formula & space group & functional & remark & result \\
\hline
Au2MgCaBa & I-4m2 & PET-OMAD-S (machine-learned potential) & - & volume of the conventional unit cell (10 atoms) 271.5 Å³ \\
rhombohedral lanthanum cobalt manganese oxide & - & SevenNet-0 (machine-learned potential) & - & cell volume V (hexagonal axes) 361.9 Å³; number of atoms in the cell 30 \\
AlB2C & R-3m & r²SCAN & - & conventional cell volume (hexagonal axes) 316.8 Å³; number of atoms in the cell 36; volume per atom 8.800 Å³ \\
indium monoantimonide & P4/nmm & DFT-LDA & - & unit cell volume (4 atoms) 108.0 Å³ \\
ZnMg3S4 & P-43m & r²SCAN & - & cell volume 175.0 Å³; number of formula units Z 1; volume per atom 21.88 Å³ \\
SnWO4 & Pnna & r²SCANh & - & unit cell volume 329.0 Å³; number of atoms in the cell 24; volume per atom 13.71 Å³ \\
Ni6AlP2Se4 & R3m & r²SCAN+rVV10 & - & volume of the conventional unit cell (hexagonal axes, Z = 3) 601.0 Å³; volume per atom 15.41 Å³ \\
Ni3Pd3Ge2Si2 & Cm & GGA-PBEsol & - & unit cell volume (Z = 2) 276.9 Å³ \\
Pb3Ge2Si & P3m1 & GGA-PBE & - & unit cell volume 195.9 Å³; number of atoms in the cell 6 \\
CoBaKF6 & F-43m & r²SCAN+U & - & unit-cell volume 515.9 Å³; number of atoms in the cell 36; volume per atom 14.33 Å³ \\
Hf3SiO8 & R-3 & GGA-PBE & doubtful & cell volume (hexagonal axes) 382.4 Å³; number of atoms in the cell 36 \\
tricalcium dinitride & P63/mmc & HSE & - & conventional cell volume (Z = 2) 190.6 Å³ \\
MnV4 & I4/m & MACE-MPA-0 (machine-learned potential) & - & unit cell volume 127.2 Å³; number of formula units Z 2 \\
BiB4N4 & R-3m & vdW-DF3-opt2 & - & unit-cell volume (hexagonal axes, 54 atoms) 753.3 Å³ \\
Na5YO4 & P21212 & r²SCAN & - & unit cell volume (20 atoms) 301.0 Å³ \\
lead zirconate titanate 50/50 & P4mm & r²SCAN & - & unit cell volume (10 atoms) 137.9 Å³; volume per atom 13.79 Å³ \\
RuTaZr & I4mm & MACE-MPA-0 (machine-learned potential) & - & cell volume V (Z = 2) 106.8 Å³ \\
Na4VO4Cl & P-1 & GGA-PBE & - & cell volume 316.8 Å³; number of formula units Z 2; volume per atom 15.84 Å³ \\
Al2MgSeSTe2 & P1 & GGA-PBEsol & - & unit cell volume 192.4 Å³; number of atoms in the cell 7 \\
Fe6LiGe6 & P6/mmm & r²SCAN & - & unit cell volume (Z = 1) 176.7 Å³ \\
Al2RuW & I4/mmm & SOGGA & - & unit-cell volume (8 atoms) 114.9 Å³ \\
Cd4HgSSe4 & R3m & HSE & - & volume of the unit cell (hexagonal axes, 30 atoms) 851.9 Å³ \\
PbH4 & I-43m & SCAN+rVV10 & - & unit cell volume 170.5 Å³; number of atoms in the cell 10 \\
PtCo2RuSi8 & Pmmm & r²SCAN & - & conventional cell volume (Z = 1) 165.9 Å³ \\